rigid-ion Morse (force field) predicts that CsCl-type burnt lime has a unit-cell volume (Z = 1) of 23.92 Å³.
r2SCAN meta-GGA predicts that rock-salt titanium(III) nitride has a unit cell volume of 76.28 Å³ and a number of atoms in the cell of 8.